Calculated properties

1. BaCoO8S2 (C2/m): PET-OMat-S (machine-learned potential) unit cell volume 351.5 Å³, number of formula units Z 2
2. AuGeS2Se (C2/m): optB88-vdW cell volume 482.4 Å³, number of atoms in the cell 20
3. rhombohedral Bi (R-3m): PBE conventional cell volume (hexagonal axes) 220.1 Å³, number of atoms in the cell 6
4. Bi2FeMnO6 (R3): PBE unit cell volume (hexagonal axes, 30 atoms) 369.2 Å³, volume per atom 12.31 Å³
5. MnIn2SbO8 (Cmmm): r²SCAN+U unit cell volume 283.0 Å³, number of formula units Z 2, volume per atom 11.79 Å³
6. AlCd4PTe4 (I-4): r²SCAN+rVV10 conventional cell volume (Z = 2) 631.0 Å³
7. AlCo4Mn2Sn (R-3m): r²SCAN unit cell volume (hexagonal axes) 294.9 Å³, number of formula units Z 3, volume per atom 12.29 Å³
8. Ba4ClIN2 (C2/m): PBEsol (remark: doubtful: it relaxed to a cell whose proportions differ from the given one's by over 8%) unit-cell volume (16 atoms) 457.2 Å³